Computed values

formula	symmetry	method	conventional cell volume (Z = 4) [Å³]
Ni<sub>2</sub>O<sub>4</sub>Rb<sub>3</sub>	Cc	PBE+U	622.4